{"formula": "La3AgSiTe7", "sg": "P63", "xc": "r2SCAN+rVV10", "energy above hull [meV/atom]": 0.0, "cohesive energy [eV/atom]": 4.44, "density [g/cm³]": 6.34, "formation energy with spin-orbit coupling [eV/atom]": -1.248}
{"formula": "IrAu8", "sg": "I4/mmm", "xc": "r2SCAN meta-GGA", "permittivity at 633 nm (ε1)": -13, "permittivity at 633 nm (ε2)": 16}
{"formula": "MgCd5Te6", "sg": "C222", "case": "+1.5% shear strain between [010] and [001]", "xc": "r2SCAN+D3(BJ)", "energy relative to the unstrained cell [meV/atom]": 0.473, "shear stress [GPa]": 0.293}
{"formula": "SrInO6I", "sg": "P312", "case": "lattice parameters set to RaInO6I values", "xc": "r2SCAN+D3(BJ)-ATM", "remark": "without LO-TO splitting", "top optical phonon [cm-1]": 654}
{"formula": "Cu4ZrSe4", "sg": "I-42m", "xc": "r2SCAN meta-GGA", "largest longitudinal e [C/m²]": 0.05, "largest longitudinal d [pC/N]": 0.6, "largest shear d [pC/N]": 2.5, "size of hydrostatic d [pC/N]": 0.0, "largest longitudinal g [mV m/N]": 7.2, "largest thickness coupling k2 [%]": 0.0}
{"formula": "HfSSe/MoSe2 heterobilayer", "xc": "r2SCAN+rVV10 with HSE06 band edges", "remark": "this method failed a lab check: barrier for holes", "hole barrier from the lower sheet into the upper [eV]": 0.555}
{"formula": "Ba6PdAs", "sg": "P-31c", "xc": "r2SCAN meta-GGA", "density [g/cm³]": 3.95}
{"formula": "MnV2S6", "sg": "C2/m", "xc": "PBEsol+DMFT", "largest lasting moment of a d shell in the paramagnet [μB]": 1.234, "largest instantaneous moment of a d shell [μB]": 2.152, "mass enhancement of the quasiparticles": 2.405}
{"formula": "Rb6(AsF6)F6", "sg": "R-3", "xc": "r2SCAN meta-GGA", "mean Bader basin volume (Rb) [Å³]": 26.3, "mean Bader basin volume (As) [Å³]": 5.0, "mean Bader basin volume (F) [Å³]": 17.2}
{"formula": "anti-CdCl2-type Cs2O", "sg": "R-3m", "case": "interstitial H, in the growth that favours it most", "xc": "r2SCAN+rVV10 with HSE06 band edges", "remark": "further charges may be stable", "formation energy with Fermi level in mid gap [eV]": -0.26}
{"formula": "Al5TaN6", "sg": "C2/m", "case": "u: 3.1, double counting: following, bands: r2scan, kelvin: 600", "xc": "r2SCAN+DMFT at 600 K with U = 3.1 eV, paramagnetic", "paramagnet's gap by DMFT [eV]": 0.0, "paramagnet's largest lasting local moment along one axis by DMFT [μB]": 0.98, "largest instantaneous local moment along one axis by DMFT [μB]": 1.824}
{"formula": "Y3HfBi5", "sg": "P63/mcm", "xc": "r2SCAN+rVV10", "volume [Å³/atom]": 27.6}
{"formula": "BaCoOS", "sg": "Cmcm", "xc": "r2SCAN and HSE06", "highest polar longitudinal frequency [cm-1]": 644}
{"formula": "C12H14ClN3", "sg": "P-1", "xc": "r2SCAN+rVV10", "mean Bader charge (C) [e]": 0.18, "mean Bader charge (H) [e]": 0.05, "mean Bader charge (N) [e]": -0.86, "mean Bader charge (Cl) [e]": -0.28}
{"formula": "NiCo2IrSe8", "sg": "P2/m", "xc": "r2SCAN meta-GGA", "states at the Fermi level per eV per atom of its element (Ni 3d)": 0.26, "states at the Fermi level per eV per atom of its element (Co 3d)": 0.42, "states at the Fermi level per eV per atom of its element (Ir 5d)": 0.18, "states at the Fermi level per eV per atom of its element (Se 4p)": 0.16}
{"formula": "La3Te2S", "sg": "P-3m1", "xc": "DFT-LDA", "net moment [μB/atom]": 0.00}